DFT results

1. Sr2PdAuSb2 (P-6m2): r2SCAN+rVV10 elastic modulus c11 132 GPa, elastic modulus c12 75.3 GPa, elastic modulus c13 26.3 GPa, elastic modulus c33 70.9 GPa, elastic modulus c44 25.8 GPa
2. SrCuInS₃ (P2₁/m), interstitial hydrogen atom (Hᵢ): r2SCAN with HSE06 band edges number of unpaired spins in charge state +1 0.00, number of unpaired spins in charge state 0 1, number of unpaired spins in charge state -1 0.00
3. ζ′-Ag₂Ga: r²SCAN volume 16.8 Å^3/atom
4. CH₈N₄O₄Se (P1̄): r2SCAN+D4 (remark: doubtful: it includes the strain energy of another functional's geometry) ΔHf -0.51 eV atom⁻¹
5. MgAuCd (F4̄3m), (210) facet: GGA-PBEsol specific surface energy 0.78 J m⁻²
6. La₁₁Pt₄In₉ (Cmmm): r²SCAN bare plasma frequency ωpl 2.27 eV, root-mean-square Fermi velocity 3.00 ×10⁵ m/s, resistivity–mean free path product (ρλ) 32.9 ×10⁻¹⁶ Ω m², smallest intraband plasma frequency 1.40 eV, ħω_p (max) 3.24 eV, resistivity scaling figure of merit ρλ for the best axis 16.6 ×10⁻¹⁶ Ω m²
7. Rb₂AgAu₃I₈ (C2/c): r2SCAN+rVV10 B0 16 GPa
8. VWPt2 (Cmmm): r²SCAN Pt–Pt nearest-neighbor distance 2.70 Å, dNN(V–W) 2.70 Å